First-principles data

According to r2SCAN, Cu3VTe2S2 [Cmm2] (remark: signs depend on the cell's orientation) has a piezoelectric stress coefficient (e15) of 0.13 C/m², a piezoelectric stress coefficient (e24) of -0.19 C/m², a piezoelectric stress coefficient (e31) of -0.05 C/m², a piezoelectric stress coefficient (e32) of -0.17 C/m² and a piezoelectric stress coefficient (e33) of 0.01 C/m².